Computed values

We ran r2SCAN meta-GGA on tetragonal Nb6RhZn in I4/mmm and found that its spectral extent of optical hyperbolicity is 0.00 eV and its mean imaginary dielectric constant ε₂ due to interband transitions at wavelengths of 800 to 2500 nm is 64. We ran r2SCAN meta-GGA on monoclinic Cu2HgGeTeS3 in Cm (at 300 K) and found that its cubic-to-harmonic force ratio in percent at classical thermal displacements is 23, its four-phonon scattering as a percentage of all scattering of heat-carrying phonons is 30 and its percentage contribution of tunneling to thermal conductivity is 8. We ran r2SCAN meta-GGA on hexagonal ZrPtGe in P-62m and found that its mass per unit volume is 11.54 g/cm³, its mean distance to the closest neighbouring atom is 2.626 Å, its lattice constant a is 6.746 Å, its unit cell dimension c is 3.932 Å and its average distance from the Pt site to its 12 nearest neighbors is 2.905 Å. When Cs3In2I5Br2 in I4/mmm is calculated with r²SCAN+rVV10, the average volume per atom is 45 Å³/atom. We ran r2SCAN meta-GGA on tetragonal CaIrPtSi2 in I-4m2 and found that its lowest optical phonon frequency at Γ (imaginary shown as negative) is 103.7 cm^-1. When trigonal Pd3P2S8 in P-3m1 is calculated with r²SCAN+rVV10, the convex hull distance ΔE_hull is 0.0 meV atom⁻¹, the E_coh is 3.84 eV/atom and the mass per unit volume is 3.57 g/cm³. When orthorhombic Ca2Ag7 in Cmcm is calculated with r2SCAN meta-GGA, the mean Ca Bader volume is 14.5 Å3 and the mean Ag Bader volume is 22.2 Å3. We ran r2SCAN meta-GGA on tetragonal La2Rh4PdGe3 in P-4m2 and found that its abs(CQ) for Pd is 10.3 MHz and its frequency of the uppermost Pd NQR line is 3.10 MHz.